Simulation summary

r2SCAN meta-GGA gives orthorhombic V3Cr2W3 intermetallic (#69) a ρ of 12.12 g/cm³, a mean nearest-neighbor separation of 2.603 Å, a lattice parameter along the a axis of 6.070 Å, a unit-cell parameter b of 8.459 Å, a lattice constant c of 8.630 Å and an average distance from W to its 8 nearest neighbors of 2.620 Å.

r2SCAN meta-GGA gives orthorhombic CaSn2 intermetallic (#65) an ε_2^inter(3 eV) of 9.0 and an ε_2^inter(5 eV) of 4.4.